Computed values

crystal & space group & theory & volume of the conventional unit cell [Å³] & number of formula units Z \\
\hline
Ni4PdPt3 & I4/mmm & EAM (force field) & 202.7 & 2 \\